AgBr₉Mn₂Tl₃ [P3̄m1, no. 164]
functional: r²SCAN+U+rVV10
E_form: -0.9 eV per atom